We ran DFT (r2SCAN) on the 119Sn Mössbauer spectrum of monoclinic Sn2BiAgS4 [#10] and found that its average Mössbauer isomer shift (IS) referenced to CaSnO3 or SnO2 is 3.81 mm/s.